Computed values

Compound  Space group  System  Theory  Remark  Result  observed
Zr3Fe2Au  -  film with its surfaces parallel to the (101) planes, about 9 Å thick (on the ordered crystal's own axes), with Mn for the outermost Fe  hybrid DFT (HSE06)  -  DOS near EF (about ±0.2 eV) 0.581 states/eV per atom; electron spin polarization in an energy window around EF 8.10 %; maximum spin magnetic moment on a single atom 4.273 μB  -
Cr22VReO72  Pm  -  r2SCAN+rVV10  -  mass density 3.19 g/cm3; ΔE vs. competing phases 60 meV per atom; atomisation energy per atom 4.80 eV atom⁻¹  -
KCuSn2Te3  No. 186  -  HSEsol  -  average volume per atom 30.4 Å³/atom  -
Ba2GeSe  No. 63  -  r2SCAN+rVV10  -  electric field gradient Vzz at Ge -15.4 ×10²¹ V/m²; asymmetry parameter of the electric field gradient at Ge 0.59; Ge NQCC (absolute value) 72.9 MHz; highest nuclear quadrupole resonance frequency of germanium 11.8 MHz; electric field gradient Vzz at Se 2.11 ×10²¹ V/m²; asymmetry parameter of the electric field gradient at Se 0.18  -
YMn2GeSi  No. 107  -  DFT (r2SCAN)  doubtful  enthalpy of formation -0.59 eV atom⁻¹  -
Na2Mn(SO4)2  No. 15  -  r2SCAN+U  -  enthalpy of formation -1.96 eV atom⁻¹  Na2Mn(SO4)2 (phase not stated): formation enthalpy -585.5 kcal/mol (298 K)
Co2Ni3  No. 139  -  DFT (r2SCAN)  -  ρλ product along the least favorable axis 9.39 ×10⁻¹⁶ Ω m²; transport spin polarization 52 %  -
C4H5O4NS  No. 2  -  r2SCAN+rVV10 shifted to the HSE06 gap  -  RI (long-wavelength limit) 1.71; ε_inf 2.91; refractive index at 589 nm 1.74; zero-frequency electronic birefringence Δn(0) 0.321; double refraction for 589 nm light 0.367; Abbe number 30  -
AgIrTeO6  No. 163  -  DFT (r2SCAN)  -  shear modulus of elasticity 30.4 GPa; tensile modulus 81.7 GPa; Poisson ratio 0.34; mass density 7.50 g/cm3; K 64.6 GPa; universal anisotropic index 4.2  -
KLi2BO3  Pnma  -  DFT (r2SCAN)  -  hole effective mass along b 3.4 m₀  -
FeS2O6  P-1  -  r2SCAN+U  -  average volume per atom 14.4 Å³/atom  -
LaCu3Ge  Cm  -  PET-OMat-S (machine-learned potential)  -  bulk modulus B0 91 GPa  -
Ag2ZnIn2S5  No. 8  Sn_{In} center, site 2a at 0.6 0 0.61  hybrid DFT (HSE06)  further charges may be stable  (1+/0) defect level above the top of the valence band 1.22 eV; donor ionization energy (1+/0) 0.02 eV  -
Cs2HgClBr3  No. 71  +1% biaxial strain in the (100) plane, other dimensions held  DFT (r2SCAN)  -  mean NN distance 3.018 Å; distance from chlorine to the closest atom in its first coordination shell 2.762 Å; distance from Cl to its farthest first-shell neighbor 2.762 Å  -
Sc4Pd3Al  No. 123  -  DFT (r2SCAN)  -  spectral reflectance R(λ) at 450 nm 34 %; spectral reflectance R(λ) at 550 nm 46 %; spectral reflectance R(λ) at 633 nm 54 %; spectral reflectance R(λ) at 650 nm 55 %  -
TbZrSb  No. 139  -  r2SCAN+rVV10  -  ρλ product along the least favorable axis 24.7 ×10⁻¹⁶ Ω m²  -